Calculated properties

Crystal; Symmetry; Method; Re(ε) at 633 nm; Imaginary part of the dielectric function at 633 nm
Ca-Rh-Bi compound Ca2Rh3Bi; No. 166; r²SCAN; -10; 14
La2Ni3ZnGe4 (lanthanum nickel zinc germanide); No. 115; r²SCAN; 2.5; 13
MgPd2In; Fm-3m; r²SCAN; -8.2; 3.6
HfZrPt; Pnma; r²SCAN; 4.7; 20
Ca-Pt-Bi compound Ca5Pt2Bi; No. 140; r²SCAN; 3.7; 10
Sc-Ru-Pt compound Sc5RuPt4; No. 123; r²SCAN; -7.8; 8.9
Ba-Au-Sn compound Ba3Au4Sn4; No. 71; r²SCAN; -5.3; 12
Mg-Cu-Ag compound MgCuAg2; No. 119; r²SCAN; -16; 2.3